Simulation summary

TiO2 [Fd-3m] was studied in rigid-ion Morse (force field), where its cell volume V (24 atoms) equals 558.6 Å³ and its volume per atom equals 23.28 Å³.